Ti6Cu2RuZn3 intermetallic (Cmmm); DFT-PBEsol; cell volume V: 347.6 Å³; number of formula units Z: 2; volume per atom: 14.48 Å³
Ti2Pt3Se10 (P-3m1); GFN1-xTB (tight binding); unit cell volume (Z = 1): 280.8 Å³; volume per atom: 18.72 Å³
hexagonal lanthanum bromide (P6_3/m); r2SCAN+rVV10; volume of the unit cell: 247.7 Å³; number of formula units Z: 2
MgCo2Pb intermetallic (P4/mmm); mBEEF; conventional cell volume (4 atoms): 57.89 Å³
Zn2STe (I-42d); PET-MAD-S 1.6+D3(BJ) (machine-learned potential); cell volume: 372.2 Å³; number of atoms in the cell: 16
Ru3S5F2 (P2_1/c); r2SCAN+rVV10; cell volume (Z = 4): 586.0 Å³
t-zirconia; SevenNet-0 (machine-learned potential); unit cell volume (Z = 2): 70.51 Å³
cesium metaarsenite (CsAsO2) (Pbcm); DFT-r2SCAN; volume of the unit cell: 362.3 Å³; number of atoms in the cell: 16
tantalum vanadium niobium silicide (TaV2Nb2Si10) (I4/mmm); DFT-PBEsol; unit cell volume: 411.0 Å³; number of formula units Z: 2
TiNb5Mo6 intermetallic (Immm); DFT-r2SCAN; cell volume: 396.4 Å³; number of atoms in the cell: 24
Sr2CmMoO6 (P2_1/c); r2SCAN+U; conventional cell volume (20 atoms): 288.8 Å³; volume per atom: 14.44 Å³
SrP2O6 (C2/c); DFT-r2SCAN; unit-cell volume (36 atoms): 516.2 Å³; volume per atom: 14.34 Å³
strontium titanium niobium oxide (Sr2TiNbO6) (P4/mmm); DFT-PBEsol; conventional cell volume (10 atoms): 124.2 Å³
C16H6S6 (C2/c); r2SCAN+D4; unit cell volume: 1416 Å³; number of formula units Z: 4
Mg2SnGeN4 (Pmn2_1); PET-OMat-S (machine-learned potential); unit cell volume: 210.0 Å³; number of formula units Z: 2
Fe3NiAl4 intermetallic (Pmma); DFT-r2SCAN; unit cell volume (Z = 2): 195.7 Å³
GeBi (P-3m1); r2SCAN+rVV10; unit cell volume (4 atoms): 123.2 Å³; volume per atom: 30.81 Å³
B-tantalum pentoxide; DFT-r2SCAN; unit cell volume: 335.4 Å³; number of atoms in the cell: 28
titanium vanadium silicide (Ti3VSi4) (Pmmm); r2SCAN+D3(BJ); unit cell volume: 109.4 Å³; number of formula units Z: 1; volume per atom: 13.67 Å³
RePt2SSe5 (P3m1); rVV10; conventional cell volume: 192.8 Å³; number of atoms in the cell: 9
Cd2BeS2Se (Imm2); DFT-PBE; volume of the unit cell (12 atoms): 273.8 Å³; volume per atom: 22.81 Å³
calcium cobalt germanide (Ca2CoGe2) (C2/m); DFT-r2SCAN; unit cell volume: 418.4 Å³; number of atoms in the cell: 20
BaSrMnTe3 (Cmcm); r2SCAN+rVV10; conventional cell volume (24 atoms): 853.4 Å³
Ti2MoAl intermetallic (P4/mmm); WC; volume of the conventional unit cell: 63.48 Å³; number of formula units Z: 1